Computed values

We ran r²SCAN on GaTiOF5 [P1] and found that its volume of the conventional unit cell is 100.6 Å³, its number of atoms in the cell is 8 and its volume per atom is 12.57 Å³.
We ran HSE on HgAl2Se2Te2 [C2] and found that its unit cell volume is 413.6 Å³ and its number of formula units Z is 2.
When titanium niobium gallium carbide (TiNbGaC) [P6_3mc] is calculated with GGA-PBEsol, the volume of the conventional unit cell is 109.5 Å³ and the number of formula units Z is 2.
When vanadium molybdenum nitride (VMoN2) [P-3m1] is calculated with GGA-PBE, the cell volume V is 37.46 Å³, the number of atoms in the cell is 4 and the volume per atom is 9.365 Å³.
We ran r2SCAN+rVV10 on AgCu9Be5Si5Te20 [I-4] and found that its volume of the unit cell is 1997 Å³ and its number of formula units Z is 2.
When lead metastannate (PbSnO3) [Amm2] is calculated with DFT-LDA, the volume of the conventional unit cell is 133.3 Å³ and the number of atoms in the cell is 10.
We ran r²SCAN on Ca3Ta4O12F2 [R-3m] and found that its unit cell volume (hexagonal axes) is 849.2 Å³ and its number of formula units Z is 3.
We ran rev-vdW-DF2 on Ge2TeSe6 [C2/m] and found that its unit cell volume (18 atoms) is 440.6 Å³.